Simulation summary

Compound & Space group & Theory & Mean free path at which the normalized cumulative κ$_{ph}$ reaches 0.5 at 600 K in r²SCAN+U BTE calculations [nm] & r2SCAN+U BTE 4ph share of heat-carrying phonon scattering at T = 600 K [%] \\
\hline
Fe2AlO2(BO3) & Pbam & r2SCAN+U & 9.2 & 10.0 \\